zinc-blende ZnSe (F-43m)
functional: full matrix elements in PBEsol, on HSE06's bands
electron mobility from full matrix elements: 740 cm²/(V s)
hole mobility from full matrix elements: 81 cm²/(V s)